First-principles data

alpha-gallium orthophosphate (P3$_{1}$21) / a search for surface states (r²SCAN) / calculated energy range of the band gap covered by surface states: 0.50 eV / calculated extent of occupied surface states into the band gap: 0.11 eV / calculated extent of unoccupied surface states into the band gap: 0.40 eV